Compound  Space group  Case  Functional  Result
niobium oxide dichloride  C2/m  -  r2SCAN+rVV10  EFG tensor eigenvalue V_zz for Nb -19.2 ×10²¹ V/m²; asymmetry parameter of the electric field gradient at Nb 0.11; abs(C_Q) for Nb 148 MHz; highest Nb NQR frequency 24.7 MHz; EFG tensor eigenvalue V_zz for O -1.98 ×10²¹ V/m²; asymmetry parameter of the electric field gradient at O 0.20
Ba3SrO3  R3m  -  vdW-DF-C09  E_mix (ref. Ba4O3 and Sr4O3, both P-43m) 4.835 meV atom⁻¹
tetragonal Sr2ZnMoO6  -  electron carriers  r2SCAN + SOC  peak thermoelectric power factor per relaxation time at 300 K 15 ×10¹⁰ W/(m K² s); peak thermoelectric power factor per relaxation time at 600 K 32 ×10¹⁰ W/(m K² s); peak thermoelectric power factor per relaxation time at 900 K 37 ×10¹⁰ W/(m K² s)
Cs2SnF6  Fm-3m  -  G0W0+BSE  E_b^exc of the direct-exciton ground state 2.927 eV; excitation energy of the lowest-lying bright excitonic state 8.413 eV; 589 nm refractive index with excitonic contributions included 1.438
niobium diboride  I41/amd  -  r²SCAN  V/N 9.2 Å³/atom
MnV4Se8  F-43m  -  r²SCAN  energy above the convex hull 0.0 meV atom⁻¹; atomisation energy per atom 4.18 eV per atom; calculated density 5.36 g/cm^3
ordered CdTe0.5S0.5  P-4m2  electron carriers  r2SCAN + SOC  thermopower S with 1e+18 carriers/cm³ at 900 K -366 μV K⁻¹; thermopower S with 1e+19 carriers/cm³ at 900 K -192 μV K⁻¹; thermopower S with 1e+20 carriers/cm³ at 900 K -71 μV K⁻¹
La6SbO12  R-3  -  r²SCAN  one-dimensional rms displacement of La atoms at 0 K 0.034 Å; one-dimensional rms displacement of Sb atoms at 0 K 0.030 Å; one-dimensional rms displacement of O atoms at 0 K 0.061 Å